DFT results

According to r2SCAN, Zn$_3$MoO$_6$ (space group R3) (-2% (0001) biaxial strain) has a strain along the (0001) plane normal of 1.239 %.
At the r2SCAN+D3(BJ) level, WSTe (space group R3m) (-1% (0001) biaxial strain) shows a strain along the (0001) plane normal of 0.508 %.
According to r2SCAN, PdNi$_2$Ge$_4$ (space group R-3m) (+3% (0001) biaxial strain) has a strain along the (0001) plane normal of -1.687 %.
At the r2SCAN level, hexagonal-diamond Ge (space group P63/mmc) (+2.4% biaxial strain in the (0001) plane) shows a strain along the (0001) plane normal of -0.696 %.
According to r2SCAN, TiO (titanium monoxide) (space group P-62m) (+0.75% (0001) biaxial strain) has a strain along the (0001) plane normal of -0.482 %.